Simulation summary

chalcopyrite cadmium tin phosphide | r²SCAN with spin–orbit coupling (remark: The undoped crystal's own electrons and holes change the coefficient by 10 μV/K or more up to 10¹⁸ per cm³ at 900 K, and the second set's often at heavier doping and lower temperature too. Those values hang on the gap, and on giving electrons and holes the same relaxation time. r2SCAN usually makes a gap too narrow. HSE06 gives these bands a gap of 1.24 eV) | intrinsic Seebeck coefficient along the a axis at 600 K -462 μV K⁻¹ | intrinsic Seebeck coefficient along the a axis at 900 K -286 μV K⁻¹ | thermoelectric power of the undoped crystal parallel to the c axis at 600 K -459 μV K⁻¹ | thermoelectric power of the undoped crystal parallel to the c axis at 900 K -290 μV K⁻¹
ordered Hg0.5Cd0.5Te [Cm] | r²SCAN with spin–orbit coupling (remark: The undoped crystal's own electrons and holes change the coefficient by 10 μV/K or more up to 10¹⁸ per cm³ at 300 K, up to 10¹⁹ at 600 K and up to 10¹⁹ at 900 K, and the second set's often at heavier doping and lower temperature too. Those values, of which some even have their sign reversed, hang on the gap, and on giving electrons and holes the same relaxation time. r2SCAN usually makes a gap too narrow. HSE06 gives these bands a gap of 0.46 eV) | intrinsic Seebeck coefficient along the direction of highest electrical conductivity at 300 K -143 μV K⁻¹ | intrinsic Seebeck coefficient along the direction of highest electrical conductivity at 600 K -98 μV K⁻¹ | intrinsic Seebeck coefficient along the direction of highest electrical conductivity at 900 K -82 μV K⁻¹ | Seebeck coefficient S of the undoped material at 300 K along the axis of second-highest conductivity -141 μV K⁻¹ | Seebeck coefficient S of the undoped material at 600 K along the axis of second-highest conductivity -97 μV K⁻¹ | Seebeck coefficient S of the undoped material at 900 K along the axis of second-highest conductivity -82 μV K⁻¹
Bi2GeSe4 [R3m] | r²SCAN with spin–orbit coupling (remark: The undoped crystal's own electrons and holes change the coefficient by 10 μV/K or more up to 10¹⁹ per cm³ at 300 K, up to 10²⁰ at 600 K and up to 10²⁰ at 900 K, and the second set's often at heavier doping and lower temperature too. Those values, of which some even have their sign reversed, hang on the overlap, and on giving electrons and holes the same relaxation time. r2SCAN can close a real gap. HSE06 gives these bands a gap of 0.03 eV) | intrinsic Seebeck coefficient along the a axis at 300 K 21 μV K⁻¹ | intrinsic Seebeck coefficient along the a axis at 600 K 3 μV K⁻¹ | intrinsic Seebeck coefficient along the a axis at 900 K -20 μV K⁻¹ | thermoelectric power of the undoped crystal parallel to the c axis at 300 K 130 μV K⁻¹ | thermoelectric power of the undoped crystal parallel to the c axis at 600 K 131 μV K⁻¹ | thermoelectric power of the undoped crystal parallel to the c axis at 900 K 77 μV K⁻¹
MgBeSn2P4 [I-4] | HSE06 with spin–orbit coupling | intrinsic Seebeck coefficient along the a axis at 900 K -264 μV K⁻¹ | thermoelectric power of the undoped crystal parallel to the c axis at 900 K 366 μV K⁻¹
ScCuGe [P-62m] | HSE06 with spin–orbit coupling | thermopower S (undoped, T = 300 K) -15 μV K⁻¹ | thermopower S (undoped, T = 600 K) -20 μV K⁻¹ | thermopower S (undoped, T = 900 K) -15 μV K⁻¹
Cd2P3Cl [C2/c] | HSE06 with spin–orbit coupling | thermopower S (undoped, T = 900 K) -390 μV K⁻¹
indium gallium zinc oxide [Cmcm] | r²SCAN with spin–orbit coupling | intrinsic Seebeck coefficient along the a axis at 900 K -442 μV K⁻¹ | intrinsic b-axis thermopower at 900 K -900 μV K⁻¹ | thermoelectric power of the undoped crystal parallel to the c axis at 900 K -846 μV K⁻¹
LiInRh4O8 [F-43m] | r²SCAN with spin–orbit coupling (remark: The undoped crystal's own electrons and holes change the coefficient by 10 μV/K or more up to 10¹⁸ per cm³ at 600 K and up to 10²⁰ at 900 K, and the second set's often at heavier doping and lower temperature too. Those values, of which some even have their sign reversed, hang on the gap, and on giving electrons and holes the same relaxation time. r2SCAN usually makes a gap too narrow. HSE06 gives these bands a gap of 2.36 eV) | thermopower S (undoped, T = 600 K) -685 μV K⁻¹ | thermopower S (undoped, T = 900 K) -490 μV K⁻¹
Ge2S3 [Pnma] | r²SCAN with spin–orbit coupling (remark: The undoped crystal's own electrons and holes change the coefficient by 10 μV/K or more up to 10¹⁹ per cm³ at 600 K and up to 10¹⁹ at 900 K, and the second set's often at heavier doping and lower temperature too. Those values, of which some even have their sign reversed, hang on the gap, and on giving electrons and holes the same relaxation time. r2SCAN usually makes a gap too narrow. HSE06 gives these bands a gap of 0.99 eV) | thermopower S (undoped, T = 300 K) -75 μV K⁻¹ | thermopower S (undoped, T = 600 K) -100 μV K⁻¹ | thermopower S (undoped, T = 900 K) -93 μV K⁻¹
CoGeS [P21/c] | HSE06 with spin–orbit coupling | intrinsic Seebeck coefficient along the direction of highest electrical conductivity at 300 K 197 μV K⁻¹ | intrinsic Seebeck coefficient along the direction of highest electrical conductivity at 600 K 99 μV K⁻¹ | intrinsic Seebeck coefficient along the direction of highest electrical conductivity at 900 K 91 μV K⁻¹ | Seebeck coefficient S of the undoped material at 300 K along the axis of second-highest conductivity 181 μV K⁻¹ | Seebeck coefficient S of the undoped material at 600 K along the axis of second-highest conductivity 190 μV K⁻¹ | Seebeck coefficient S of the undoped material at 900 K along the axis of second-highest conductivity 145 μV K⁻¹
Sr3SnTe4 [P4/mmm] | HSE06 with spin–orbit coupling | thermopower S (undoped, T = 600 K) 16 μV K⁻¹ | thermopower S (undoped, T = 900 K) -18 μV K⁻¹
AgBiSnS3 [P21/m] | r²SCAN with spin–orbit coupling (remark: The undoped crystal's own electrons and holes change the coefficient by 10 μV/K or more up to 10¹⁸ per cm³ at 900 K, and the second set's often at heavier doping and lower temperature too. Those values hang on the gap, and on giving electrons and holes the same relaxation time. r2SCAN usually makes a gap too narrow. HSE06 gives these bands a gap of 1.23 eV) | thermopower S (undoped, T = 600 K) -41 μV K⁻¹ | thermopower S (undoped, T = 900 K) -82 μV K⁻¹
Se [C2221] | HSE06 with spin–orbit coupling | thermopower S (undoped, T = 900 K) -155 μV K⁻¹
GeAs4Se7 [P-3m1] | r²SCAN with spin–orbit coupling (remark: The undoped crystal's own electrons and holes change the coefficient by 10 μV/K or more up to 10¹⁹ per cm³ at 600 K and up to 10²⁰ at 900 K, and the second set's often at heavier doping and lower temperature too. Those values, of which some even have their sign reversed, hang on the gap, and on giving electrons and holes the same relaxation time. r2SCAN usually makes a gap too narrow. HSE06 gives these bands a gap of 0.66 eV) | intrinsic Seebeck coefficient along the a axis at 300 K -358 μV K⁻¹ | intrinsic Seebeck coefficient along the a axis at 600 K -154 μV K⁻¹ | intrinsic Seebeck coefficient along the a axis at 900 K -100 μV K⁻¹
germanium diarsenide [Pbam] | r²SCAN with spin–orbit coupling (remark: The undoped crystal's own electrons and holes change the coefficient by 10 μV/K or more up to 10¹⁸ per cm³ at 900 K, and the second set's often at heavier doping and lower temperature too. Those values hang on the gap, and on giving electrons and holes the same relaxation time. r2SCAN usually makes a gap too narrow. HSE06 gives these bands a gap of 1.24 eV) | thermopower S (undoped, T = 600 K) -423 μV K⁻¹ | thermopower S (undoped, T = 900 K) -296 μV K⁻¹
tetradymite-type Bi2Te2Se | HSE06 with spin–orbit coupling | thermopower S (undoped, T = 300 K) -63 μV K⁻¹ | thermopower S (undoped, T = 600 K) -34 μV K⁻¹ | thermopower S (undoped, T = 900 K) -25 μV K⁻¹